Within r2SCAN+rVV10, AgUBr6 in P-31m is found to have a distance between the nearest uranium and bromine atoms of 2.70 angstrom and a distance between the nearest silver and bromine atoms of 2.84 angstrom.

Within DFT-r2SCAN, the Mg-Ag-Sn compound Mg2AgSn2 in Cmmm, #65 is found to have a distance between the nearest magnesium and silver atoms of 2.86 angstrom and a distance between the nearest magnesium and tin atoms of 3.16 angstrom.

Ca9 Ge3 N2 in P-3m1, #164 was studied in DFT-r2SCAN, where its distance between the nearest calcium and nitrogen atoms equals 2.29 angstrom and its distance between the nearest calcium and germanium atoms equals 3.38 angstrom.

Within DFT-r2SCAN, the Sr-Au-In compound SrAu4In6 in I-42m, #121 is found to have a distance between the nearest gold and indium atoms of 2.68 angstrom and a distance between the nearest strontium and gold atoms of 3.17 angstrom.